DFT (r2SCAN) gives tetragonal NiRh₅Zn₄ (P4/mmm) a reflectance (450 nm) of 56 %, a reflectance (550 nm) of 56 %, a reflectance (633 nm) of 56 % and a reflectance (650 nm) of 57 %.